Computed values

luzonite Cu3AsS4 | derived from the RPA on formation and cohesion (on PBEsol's orbitals) | RPA formation energy per S atom: -0.53 eV